r²SCAN run on NbVMn in Imma finished: volume of the unit cell (Z = 4) = 173.9 Å³
MS0 run on MgCdZnS₃ in Cm finished: volume of the unit cell (Z = 2) = 270.1 Å³
AM05 run on TaSTe in F4̄3m finished: volume of the unit cell (48 atoms) = 1145 Å³
GGA-PBEsol run on YRh2Sn in I4/mmm finished: volume of the unit cell = 140.8 Å³, number of formula units Z = 2
LDA run on TaZn3 in P4/mmm finished: volume of the unit cell = 56.09 Å³, number of atoms in the cell = 4, volume per atom = 14.02 Å³
r²SCAN run on Pb₂AlNbO₆ in Fm3̄m finished: volume of the unit cell (40 atoms) = 483.2 Å³
r2SCAN+rVV10 run on C₁₈H₁₈Bi₂Br₆S₄ in P1̄ finished: volume of the unit cell (48 atoms) = 696.5 Å³
r²SCAN run on Be2InSi2N5 in P21 finished: volume of the unit cell (20 atoms) = 193.6 Å³, volume per atom = 9.680 Å³
PET-OMat-S (machine-learned potential) run on CaZnBiSb in I4/mmm finished: volume of the unit cell (Z = 4) = 431.2 Å³
LDA run on MoPt₃ in Pm3̄m (remark: doubtful) finished: volume of the unit cell = 58.97 Å³, number of atoms in the cell = 4, volume per atom = 14.74 Å³
PET-OMat-S+D3(BJ) (machine-learned potential) run on ordered AsSbSe₁.₅Te₁.₅ in P1̄ finished: volume of the unit cell (10 atoms) = 269.8 Å³, volume per atom = 26.98 Å³
r2SCAN+D3(BJ) run on MgSiPAs in I212121 finished: volume of the unit cell (16 atoms) = 347.7 Å³